PBEsol gives LuNbO4 (P2/c) a volume of the unit cell (Z = 2) of 140.0 Å³. r2SCAN+rVV10 predicts that Au2CMoO6 (I-42m) has a volume of the unit cell of 647.6 Å³ and a number of formula units Z of 4.